We ran r2SCAN+rVV10 on amorphous Zn44Si30W20In6 oxide (remark: a learned potential made the glass) and found that its lattice vibrational entropy at 300 K is 2.42 k_B per atom and its ZPE is 78.4 meV/atom.
We ran PBEsol+DMFT on TiTaNbHfC₄ [P1̄] (biaxially strained by -2.4% in the (100) plane) and found that its electronic specific heat coefficient is 5.784 mJ/(mol K²).
When AlPd₂Y₃ [P4/mmm] is calculated with PBEsol+DMFT, the electronic specific heat coefficient is 8.832 mJ/(mol K²).
When Rh₃Te₂ [Ibam] is calculated with r2SCAN meta-GGA, the E_above_hull is 32 meV/atom, the energy of cohesion is 4.46 eV/atom, the electronic density of states at the Fermi level N(E_F) is 0.67 per eV per atom, the γ_band is 7.85 mJ/(mol K²), the mass per unit volume is 10.22 g/cm3 and the SOC-corrected formation energy is -0.271 eV/atom.
We ran r2SCAN, harmonic, at constant volume on In₂Ti₆O [C2/m] and found that its C_V(298 K) from r2SCAN harmonic phonons is 202.5 J/(mol K).
When Pt₂Rh₂La₅ [Cmce] is calculated with r2SCAN meta-GGA, the E_above_hull is 32 meV/atom, the energy of cohesion is 5.58 eV/atom, the electronic density of states at the Fermi level N(E_F) is 0.51 per eV per atom, the γ_band is 10.89 mJ/(mol K²), the mass per unit volume is 9.20 g/cm3 and the SOC-corrected formation energy is -0.906 eV/atom.
When LaMnO₃ (lanthanum manganese oxide) [P6₃/mmc] is calculated with r2SCAN+U, the E_above_hull is 109 meV/atom, the electronic density of states at the Fermi level N(E_F) is 0.017 per eV per atom, the γ_band is 0.20 mJ/(mol K²) and the mass per unit volume is 5.61 g/cm3. In experiments on LaMnO3 (Pnma), the density is 6600 kg/m³ (298 K, from lattice constants).
We ran r2SCAN meta-GGA on CoNi3Si8 [Pm-3m] and found that its E_above_hull is 0.0 meV/atom, its energy of cohesion is 5.07 eV/atom, its electronic density of states at the Fermi level N(E_F) is 0.14 per eV per atom, its γ_band is 4.0 mJ/(mol K²) and its mass per unit volume is 4.98 g/cm3.
When wurtzite cuprous hydride (CuH) is calculated with r2SCAN meta-GGA, the vibrational entropy at 50 K is 9.0 J/(mol K), the vibrational entropy at 100 K is 21.2 J/(mol K), the vibrational entropy at 200 K is 37.0 J/(mol K), the vibrational entropy at 298 K is 47.4 J/(mol K), the vibrational entropy at 600 K is 70.6 J/(mol K) and the vibrational entropy at 1000 K is 92.4 J/(mol K).
We ran r2SCAN+U on GaNiF₆ [R3̄] and found that its C_V at 50 K is 20.8 J/(mol K), its C_V at 100 K is 69.6 J/(mol K), its C_V at 200 K is 133.6 J/(mol K), its C_V at 298 K is 163.2 J/(mol K), its C_V at 600 K is 188.8 J/(mol K) and its C_V at 1000 K is 195.2 J/(mol K).
When Ti₂Ta₂CN₃ [Pm] is calculated with PBEsol+DMFT, the electronic specific heat coefficient is 17.184 mJ/(mol K²).
We ran r2SCAN meta-GGA on Ga₄Pt₃MgLa₂ [P4̄m2] and found that its E_above_hull is 40 meV/atom, its energy of cohesion is 4.75 eV/atom, its electronic density of states at the Fermi level N(E_F) is 0.54 per eV per atom, its γ_band is 12.8 mJ/(mol K²), its mass per unit volume is 9.64 g/cm3 and its SOC-corrected formation energy is -0.945 eV/atom.
When Pb2SnS3 [P-3m1] is calculated with PET-OMAD-S (machine-learned potential), the lowest zone-centre optic mode frequency (negative when imaginary) is 44.84 cm⁻¹, the direction-averaged CLTE at 300 K is 28.82 ×10⁻⁶ K⁻¹, the in-plane (⊥ c) coefficient of linear thermal expansion at 300 K is 31.09 ×10⁻⁶ K⁻¹, the c-axis coefficient of thermal expansion (CTE) at 300 K is 24.28 ×10⁻⁶ K⁻¹, the average Grüneisen parameter at 300 K is 2.838 and the isobaric heat capacity at 300 K is 156.12 J/(mol K).
We ran PBEsol+DMFT on Sn₂TiS₄Te₂ [Cm] and found that its electronic specific heat coefficient is 5.274 mJ/(mol K²).
We ran r2SCAN meta-GGA on Sn₃CaBa [Cmcm] and found that its E_above_hull is 58 meV/atom, its energy of cohesion is 3.44 eV/atom, its electronic density of states at the Fermi level N(E_F) is 0.31 per eV per atom, its γ_band is 3.65 mJ/(mol K²), its mass per unit volume is 5.18 g/cm3 and its SOC-corrected formation energy is -0.662 eV/atom.
We ran r2SCAN meta-GGA on Pd₂ZrMgSb₂ [I4̄2d] and found that its vibrational entropy at 50 K is 19.8 J/(mol K), its vibrational entropy at 100 K is 70.2 J/(mol K), its vibrational entropy at 200 K is 153.0 J/(mol K), its vibrational entropy at 298 K is 208.8 J/(mol K), its vibrational entropy at 600 K is 310.2 J/(mol K) and its vibrational entropy at 1000 K is 386.4 J/(mol K).
When Nb₉Co₂S₆ [P6̄2m] is calculated with r2SCAN meta-GGA, the E_above_hull is 0.0 meV/atom, the energy of cohesion is 5.88 eV/atom, the electronic density of states at the Fermi level N(E_F) is 0.35 per eV per atom, the γ_band is 14.1 mJ/(mol K²) and the mass per unit volume is 6.14 g/cm3.
When HfPd2Zn [I4/mmm] is calculated with r2SCAN meta-GGA, the E_above_hull is 0.0 meV/atom, the energy of cohesion is 4.71 eV/atom, the electronic density of states at the Fermi level N(E_F) is 0.27 per eV per atom, the γ_band is 2.56 mJ/(mol K²), the mass per unit volume is 12.03 g/cm3 and the SOC-corrected formation energy is -0.700 eV/atom.
We ran r2SCAN meta-GGA on In₂Pd₈Ti [C2/m] and found that its E_above_hull is 83 meV/atom, its energy of cohesion is 4.35 eV/atom, its electronic density of states at the Fermi level N(E_F) is 0.50 per eV per atom, its γ_band is 12.9 mJ/(mol K²) and its mass per unit volume is 10.81 g/cm3.
We ran r2SCAN meta-GGA on Zn₂MnSrBaAs₂O₂ [I4mm] and found that its E_above_hull is 25 meV/atom, its energy of cohesion is 3.94 eV/atom, its electronic density of states at the Fermi level N(E_F) is 0.06 per eV per atom, its γ_band is 1.17 mJ/(mol K²) and its mass per unit volume is 5.90 g/cm3.
When AlCuNiTi [F4̄3m] is calculated with PET-OMAD-S (machine-learned potential), the lowest zone-centre optic mode frequency (negative when imaginary) is 123.4 cm⁻¹, the direction-averaged CLTE at 300 K is 12.98 ×10⁻⁶ K⁻¹, the average Grüneisen parameter at 300 K is 1.950, the isobaric heat capacity at 300 K is 93.68 J/(mol K) and the 298.15 K entropy is 120.32 J/(mol K).
When Si₀.₆₉Ba₀.₂₅Al₀.₀₆O₁.₇₂ glass is calculated with r2SCAN+rVV10 (remark: a learned potential made the glass), the lattice vibrational entropy at 300 K is 2.15 k_B per atom and the ZPE is 91.8 meV/atom.
We ran r2SCAN+rVV10 on NaBrO2·3H2O [P-1] and found that its vibrational entropy at 50 K is 29 J/(mol K), its vibrational entropy at 100 K is 75 J/(mol K), its vibrational entropy at 200 K is 159 J/(mol K), its vibrational entropy at 298 K is 225 J/(mol K), its vibrational entropy at 600 K is 372 J/(mol K) and its vibrational entropy at 1000 K is 499 J/(mol K).
We ran PBEsol+DMFT on TiSnSSe₃ [Pm] and found that its electronic specific heat coefficient is 3.132 mJ/(mol K²).
When AlFe₂Ti [P4/mmm] (biaxially strained by -1.5% in the (100) plane) is calculated with PBEsol+DMFT, the electronic specific heat coefficient is 15.860 mJ/(mol K²).
When NbSeS [P3m1] (1/1 superlattice) is calculated with PBEsol+DMFT, the electronic specific heat coefficient is 5.187 mJ/(mol K²).
When PtPdSi [P4/nmm] is calculated with PBEsol+DMFT, the electronic specific heat coefficient is 1.128 mJ/(mol K²).
We ran r2SCAN, quasi-harmonic to first order, at constant pressure, with the electrons' part, if any on BaV3O8 [P21/m] and found that its heat capacity at constant pressure at 300 K (r2SCAN) is 224 J/(mol K).
We ran PET-MAD, harmonic, on a structure that the potential relaxed and DFT didn't on TiRhYO₅ [Pbam] and found that its MLIP ratio of the top to the bottom of the first phonon gap (1 if gapless) is 1.02, its ZPE (MLIP) is 68.9 meV/atom and its MLIP vibrational entropy S_vib at 298 K is 145.6 J/(mol K).
When CoZr₄Si [I422] is calculated with r2SCAN meta-GGA, the E_above_hull is 57 meV/atom, the energy of cohesion is 5.82 eV/atom, the electronic density of states at the Fermi level N(E_F) is 0.68 per eV per atom, the γ_band is 9.60 mJ/(mol K²) and the mass per unit volume is 6.57 g/cm3.
When SnMnAg₂S₄ [I4̄] is calculated with r2SCAN meta-GGA, the vibrational entropy at 50 K is 58.4 J/(mol K), the vibrational entropy at 100 K is 124.8 J/(mol K), the vibrational entropy at 200 K is 227.2 J/(mol K), the vibrational entropy at 298 K is 297.6 J/(mol K), the vibrational entropy at 600 K is 431.2 J/(mol K) and the vibrational entropy at 1000 K is 532.0 J/(mol K).
We ran PBEsol+DMFT on InTi₂HfC [P4/mmm] and found that its electronic specific heat coefficient is 11.310 mJ/(mol K²).